Simulation summary

Compound	Space group	System	Theory	Remark	Defect formation enthalpy with the Fermi energy at midgap [eV]
BCl2O3RbZn2	R32	V(Cl) defect, in the growth regime where the defect forms most readily	r2SCAN with HSE06 band edges	-	0.53
barium titanium antimonide (Ba4TiSb4)	P4_2/nmc	Ta(Ti) defect, in the growth regime where the defect forms most readily	r2SCAN+rVV10 with HSE06 band edges	further charges may be stable	0.81
magnesium copper phosphide (MgCuP)	Pnma	Cu(i) defect, in the growth regime where the defect forms most readily	r2SCAN with HSE06 band edges	-	2.06
SeTe2Zn3	Cc	H(i) defect, in the growth regime where the defect forms most readily	r2SCAN+rVV10 with HSE06 band edges	-	2.21
strontium calcium hafnium oxide (Sr3CaHf4O12)	Pm	H(i) defect, in the growth regime where the defect forms most readily	r2SCAN with HSE06 band edges	-	1.15
AgIrO8S2	C2/m	H(i) defect, in the growth regime where the defect forms most readily	r2SCAN with HSE06 band edges	further charges may be stable	2.22
yttrium indium sulfide (YIn3S6)	P2_1/m	Mg(In) defect, 2e (0.6, 0.25, 0.17), under optimal growth conditions for forming this defect	r2SCAN with HSE06 band edges	-	0.21
BiCuOSe (bismuth copper oxyselenide)	P4/nmm	V(Cu) defect, in the growth regime where the defect forms most readily	r2SCAN with HSE06 band edges	-	-0.03
cesium rubidium indium phosphide (Cs2RbInP2)	Ibam	Cs(Rb) defect, in the growth regime where the defect forms most readily	r2SCAN+rVV10 with HSE06 band edges	-	0.05
orthorhombic iron disilicide	-	H(i) defect, in the growth regime where the defect forms most readily	r2SCAN with HSE06 band edges	-	1.18
BiO6SbSn	P312	V(Sb) defect, in the growth regime where the defect forms most readily	r2SCAN with HSE06 band edges	further charges may be stable	5.01
niobium selenide (Nb2Se9)	P-1	H(i) defect, in the growth regime where the defect forms most readily	r2SCAN+rVV10 with HSE06 band edges	-	0.90